DFT results

Within r²SCAN, triclinic YTaON2 in P1 is found to have a mean electron effective mass of 0.62 electron masses.
Within r2SCAN with HSE06 band edges, a missing zinc atom in tetragonal Zn3BeSe4 in I-42m (Wyckoff position 2a (0, 0, 0)) is found to have a zero phonon line (electron capture at charge -1) of 1.87 eV, a relaxation energy (electron capture at charge -1) of 0.35 eV, a mean phonon energy (electron capture at charge -1) of 35 meV, a lower bound on the Huang Rhys factor (electron capture at charge -1) of 10.0, a classical barrier to nonradiative capture (electron capture at charge -1) of 1.66 eV and an emission peak if radiative (electron capture at charge -1) of 1.52 eV.
Hole carriers in monoclinic ordered In0.125Al0.875N in Cm was studied in r2SCAN + spin-orbit coupling, where its highest power factor over relaxation time (300 K) equals 18 ×10¹⁰ W/(m K² s), its highest power factor over relaxation time (600 K) equals 42 ×10¹⁰ W/(m K² s) and its highest power factor over relaxation time (900 K) equals 53 ×10¹⁰ W/(m K² s).
triclinic GeHTe in P-1 was studied in r2SCAN+rVV10, where its electron mass (at 12° from [1−10]) equals 0.089 m_e, its electron mass (at 20° from [110]) equals 0.098 m_e and its electron mass (normal to the ab plane) equals 20 m_e.
Cd2Hg2SSe3 in P3m1 was studied in TASK, where its hole mass (harmonic mean over directions) equals 0.228 m_e.
monoclinic ordered CdAs0.5P0.5 in P21/c was studied in r2SCAN+rVV10, where its formation energy equals -0.13 eV per atom.
Within r²SCAN, the (11-21) facet of hexagonal PrCuCd in P-62m (terminated by half a plane of CuCd over Pr) is found to have a work function of 3.46 eV.
orthorhombic CaBi4O9 in Cmc21 was studied in HSE, where its calculated band gap equals 1.13 eV.
tetragonal Sc4AgCu in P4/mmm was studied in vdW-DF-cx, where its density of states within about 0.2 eV of the Fermi level equals 1.741 states/eV per atom and its largest spin moment on one atom equals 0.000 μB.
Within HSE06 + spin-orbit coupling, electron carriers in β-aluminum titanate is found to have a highest power factor over relaxation time (with a coefficient of at least 100 microvolt per K, 300 K) of 6.7 ×10¹⁰ W/(m K² s).
Within r²SCAN, spinel HgAl2S4 is found to have an electron Frohlich coupling of 0.573, an electron polaron binding of 22 meV, an electron polaron mass of 0.17 m_e, a hole Frohlich coupling of 1.50, a hole polaron binding of 59 meV and a mean longitudinal polar phonon of 39 meV.
Within r²SCAN, the vacancy–fluorine complex (v(Ge)–F(O)) in hexagonal germanium dioxide (remark: F_O–v_Ge(-3) may not be converged; F_O–v_Ge can rearrange into a lower defect; v_Ge can rearrange into a lower defect) is found to have a binding energy (positive if they attract) (F_O(-1) + v_Ge(-2) → F_O–v_Ge(-3)) of 3.83 eV.
Within r²SCAN, rhombohedral Cu4In3Sn3Sb2 in R3m (with the lattice vectors of Au4In3Sn3Sb2) is found to have a density of states within about 0.4 eV of the Fermi level of 0.441 states/eV per atom.
Within r2SCAN+D3, Sr6Rh in Pnma is found to have a density of 3.14 g/cm³, an energy above competing phases of -15 meV/atom and a states at Fermi level of 0.64 per eV per atom.
Within r2SCAN+rVV10, NbS2Br2 in P-1 is found to have a gap slope with pressure of -46.3 meV/GPa, a calculated gap slope with log volume of 1.00 eV, a calculated least direct gap slope with log volume of 0.83 eV and a hydrostatic bulk modulus of 21.7 GPa.
Within r²SCAN, Na3Al2(PO4)2F3 in Cmc21 is found to have an electron density of states mass of 0.54 m_e, an effective density of conduction states at 300 K of 9.9e+18 per cm³, a distance to the next conduction band of 1.68 eV, a hole mass of 2.7 m_e, a hole density of states mass of 4.9 m_e and an effective density of valence states at 300 K of 2.7e+20 per cm³.
Within r²SCAN, Y2Rh3Ge5 in Ibam is found to have an electrons per atom (filled shells, Ge 4p) of 2.7 and a band centre from the Fermi level (filled shells, Ge 4p) of -3.69 eV.
Within r²SCAN, monoclinic PrHo3S6 in P21/m is found to have a bulk modulus of 79 GPa.
cubic CoNi7 in Fm-3m was studied in r²SCAN, where its calculated band gap equals 0.00 eV.
Within r²SCAN, trigonal ordered Ge0.25Si0.75O2 in P3221 (remark: signs depend on the cell's orientation) is found to have an ions' part of the Pockels coefficient (r11) of -0.06 pm/V and an ions' part of the Pockels coefficient (r41) of -0.15 pm/V.
Within r2SCAN + spin-orbit coupling, triclinic C24H12I4N2 in P-1 is found to have a valence spin splitting of 0.00 meV, a valence spin splitting coefficient α of 0.00 eV Å, a conduction spin splitting of 0.00 meV and a conduction spin splitting coefficient α of 0.00 eV Å.
cubic tungsten (W) in Im-3m was studied in AM05, where its density of states within about 0.4 eV of the Fermi level equals 0.490 states/eV per atom.
AgBi2IrO8 in Cmmm was studied in r²SCAN, where its states at the Fermi level per eV per atom of its element (Ag 4d) equals 0.20, its states at the Fermi level per eV per atom of its element (Bi 6s) equals 0.091, its states at the Fermi level per eV per atom of its element (Bi 6p) equals 0.017, its states at the Fermi level per eV per atom of its element (Ir 5d) equals 0.23 and its states at the Fermi level per eV per atom of its element (O 2p) equals 0.11.
orthorhombic VMoNiIr in Pmmm was studied in r²SCAN, where its mean interband ε2 from 800 to 2500 nm equals 51.
orthorhombic Sc8Ru2Au in Imm2 was studied in r²SCAN, where its calculated band gap with spin-orbit coupling equals 0.00 eV.
D019 MoCo3 in P63/mmc was studied in r²SCAN, where its highest phonon frequency equals 301 cm-1, its mean phonon frequency equals 210 cm-1, its Debye temperature of the mean phonon frequency equals 402 K, its widest phonon gap equals 0 cm-1, its zero point energy equals 39.0 meV/atom and its isochoric specific heat at 298 K equals 0.335 J/(g K).
Within r²SCAN, tetragonal Sc5Ag4Zn in P4/mmm is found to have a bulk modulus of 88 GPa.
The (20-1) facet of monoclinic lanthanum oxyorthosilicate (La2SiO5) in C2/c (terminated by half a plane of O over O, from the bulk band edges) was studied in r²SCAN, where its surface electron affinity equals 1.11 eV.
Within r²SCAN, orthorhombic BaAu3Zn2 in Cmcm is found to have a calculated band gap of 0.00 eV.
Within r²SCAN, monoclinic Sr7Os4O19 in C2/m is found to have an elastic constant (C44) of 52.4 GPa, an elastic constant (C55) of 68.7 GPa, an elastic constant (C66) of 38.2 GPa and an elastic constant (C35) of 2.5 GPa.
trigonal Ag6Zn3F14 in P3 was studied in r²SCAN, where its mean Bader basin volume (Ag) equals 16.6 Å³, its mean Bader basin volume (Zn) equals 9.6 Å³ and its mean Bader basin volume (F) equals 12.7 Å³.
orthorhombic TiMoB2 in Amm2 was studied in phonons alone in r2SCAN, at 300 K, where its mean free path of electrons at 300 K in r2SCAN, with any correction for spin-orbit coupling equals 20.3 nm and its phonon-limited resistivity at 300 K equals 13.48 μΩ cm.